Formula, Space group, Theory, Logarithmic volume derivative of the magnetic moment, Bulk modulus −V(∂P/∂V) [GPa]
Ba3SrMg2, P4mm, r2SCAN meta-GGA, 0.53, 13.1
Ni2PdPt2, "C2/m, #12", r2SCAN meta-GGA, 0.39, 212
SrCa2Ag, "Cmcm, #63", r2SCAN meta-GGA, -0.34, 20.7
Sc3Fe4Ge4, "Immm, #71", r2SCAN meta-GGA, 0.90, 113
NbFe8Al3, "P3m1, #156", r2SCAN meta-GGA, 1.39, 134
Mo2Cr3Fe, "R-3m, #166", r2SCAN meta-GGA, 2.19, 247
Ti2V4Ga3N3, C2/c, r2SCAN meta-GGA, 5.73, 152
Mn2Pd3Sn, "C2/m, #12", r2SCAN meta-GGA, 0.33, 137
Hf6FeGa2, "P-62m, #189", r2SCAN meta-GGA, 5.33, 118
NbMn4Rh, "F-43m, #216", r2SCAN meta-GGA, 1.57, 98.2
Sr6Cr9O2S22, "R-3, #148", r2SCAN meta-GGA, 0.29, 48.0
V5W2Cr, "I4/mmm, #139", r2SCAN meta-GGA, 15.1, 185